First-principles data

| Crystal | Space group | Theory | Result |
|---|---|---|---|
| rhombohedral Ga3In2As5 | #160 | PET-OMat-S (machine-learned potential) | unit cell volume (hexagonal axes, 30 atoms) 784.8 Å³; volume per atom 26.16 Å³ |
| cubic NiCuSb | #216 | MS2 | unit cell volume 187.8 Å³; number of formula units Z 4 |
| SnSi7C8 | P3m1 | r²SCAN | unit cell volume (16 atoms) 176.0 Å³ |
| rhombohedral MnAg2TlBr6 | #146 | r²SCAN+U+rVV10 | unit cell volume (hexagonal axes, Z = 3) 848.1 Å³ |
| tetragonal Ga3CaSi | #107 | PET-OMat-S (machine-learned potential) | unit cell volume 202.7 Å³; number of atoms in the cell 10 |
| triclinic InGa2Ag3SeS5 | #1 | GGA-PBEsol | unit cell volume 537.7 Å³; number of formula units Z 2; volume per atom 22.40 Å³ |
| Fe2Co3Ni3 | P4mm | LAK | unit cell volume 92.80 Å³; number of atoms in the cell 8 |
| trigonal BiLa3S2 | #164 | GGA-PBEsol | unit cell volume 166.5 Å³; number of formula units Z 1 |
| W2ReO8F | C2/m | GGA-PBEsol | unit cell volume 329.0 Å³; number of atoms in the cell 24 |
| tetragonal Al2Ag5Y | #139 | PET-OMat-S (machine-learned potential) | unit cell volume 301.0 Å³; number of formula units Z 2 |
| monoclinic AlB3Sb2As2 | #8 | DFT-LDA | unit cell volume 280.3 Å³; number of atoms in the cell 16 |
| orthorhombic Ag2Te3 | #43 | r²SCAN+rVV10 | unit cell volume 1055 Å³; number of atoms in the cell 40 |